| Formula | Symmetry | System | Functional | Remark | Result |
|---|---|---|---|---|---|
| Lu3NiGa2In3 | P-62m | - | PBEsol+DMFT | - | electronic heat capacity coefficient γ 6.192 mJ/(mol K²) |
| intermetallic Sr2Au7Zn | P-4m2 | - | r²SCAN | - | energy above hull 77 meV/atom; cohesive energy 3.40 eV/atom; states at Fermi level 0.48 per eV per atom; unenhanced Sommerfeld coefficient 11.3 mJ/(mol K²); density 12.09 g/cm³; formation energy with spin-orbit coupling -0.499 eV/atom |
| amorphous B45Si39H16 at 1.946 g/cm³ | - | - | r²SCAN+rVV10 | a learned potential made the glass | vibrational entropy at 300 K 1.48 k_B per atom; zero-point energy 116 meV/atom |
| TeSe3O | P1 | - | r²SCAN+rVV10 | - | isochoric heat capacity (50 K) 47.0 J/(mol K); isochoric heat capacity (100 K) 80.0 J/(mol K); isochoric heat capacity (200 K) 105.0 J/(mol K); isochoric heat capacity (298 K) 113.5 J/(mol K); isochoric heat capacity (600 K) 121.5 J/(mol K); isochoric heat capacity (1000 K) 123.5 J/(mol K) |
| cesium thallium copper chloride Cs2TlCu2Cl6 | C2/m | - | r²SCAN+rVV10 | - | energy above hull 59 meV/atom; cohesive energy 3.21 eV/atom; states at Fermi level 0.60 per eV per atom; unenhanced Sommerfeld coefficient 15.4 mJ/(mol K²); density 3.90 g/cm³; formation energy with spin-orbit coupling -1.374 eV/atom |
| In2GeTe | I-42d | - | r²SCAN+rVV10 | - | vibrational entropy (50 K) 34.0 J/(mol K); vibrational entropy (100 K) 76.4 J/(mol K); vibrational entropy (200 K) 135.2 J/(mol K); vibrational entropy (298 K) 172.8 J/(mol K); vibrational entropy (600 K) 241.2 J/(mol K); vibrational entropy (1000 K) 292.0 J/(mol K) |
| MgFeSiO4 | Pnma | - | harmonic phonons in HSE06 (with PBEsol+U's Born charges) | - | vibrational entropy at 298 K by HSE06 109.2 J/(mol K); harmonic heat capacity at 298 K by HSE06 121.1 J/(mol K); ratio of the lowest phonon gap's upper edge to its lower (1 if there is no gap) by HSE06 1.02; highest phonon at Γ without the LO shift by HSE06 986 cm⁻¹; most imaginary phonon (negative, or 0 if there is none) by HSE06 0 cm⁻¹; lowest optical phonon at Γ (negative if imaginary) by HSE06 51 cm⁻¹ |
| intermetallic NbAu2 | I4/mmm | (001)-oriented surface, 6.0 Å thick film | PBEsol+DMFT | - | electronic heat capacity coefficient γ 12.009 mJ/(mol K²) |